DFT results

Formula & Symmetry & System & Functional & κ$_{L}$ ∥ a (within one 100 nm grain) [W/mK] & b-axis κ$_{ph}$ within one 100 nm crystallite [W/mK] & Lattice contribution to the thermal conductivity along c within one grain of size 100 nm [W/mK] \\
\hline
strontium calcium selenide (SrCa$_{4}$Se$_{5}$) & C2/m & at 300 K & r2SCAN+rVV10 & 5.4 & 6.1 & 5.2 \\
Ge$_{7}$Si$_{9}$ & Pm & at 300 K & r2SCAN & 5.2 & 16 & 5.3 \\
calcium nickel oxide (Ca$_{2}$Ni$_{3}$O$_{8}$) & C2/m & at 600 K & r2SCAN+U & 4.8 & 7.2 & 7.7 \\
strontium platinum oxide (Sr$_{3}$Pt$_{2}$O$_{6}$) & C2/c & at 600 K & r2SCAN & 2.5 & 1.4 & 2.4 \\
lithium strontium tin sulfide (Li$_{2}$SrSnS$_{4}$) & I$\bar{4}$2m & at 300 K & r2SCAN & 2.1 & 2.1 & 1.6 \\
Zn2Ni3O8 & C2/m & at 600 K & r2SCAN+U & 3.5 & 5.9 & 6.7 \\
SrFe$_{2}$(P$_{2}$O$_{7}$)$_{2}$ & P$\bar{1}$ & at 600 K & r2SCAN+U & 1.6 & 1.7 & 1.3 \\
LiLuW2O8 & P2/c & at 600 K & r2SCAN & 1.8 & 1.1 & 1.5 \\
HfZrSi2O8 & I-4m2 & at 600 K & r2SCAN & 5.8 & 5.8 & 6.4 \\
Ca2MgAsP & Cmc21 & at 600 K & r2SCAN & 2.0 & 1.1 & 1.4 \\
strontium aluminum phosphide (Sr$_{3}$Al$_{2}$P$_{4}$) & Pnnm & at 600 K & r2SCAN+rVV10 & 1.2 & 1.2 & 2.6 \\
Ge$_{2}$SiAs$_{3}$ & C2/m & at 600 K & r2SCAN+rVV10 & 1.4 & 9.8 & 2.0 \\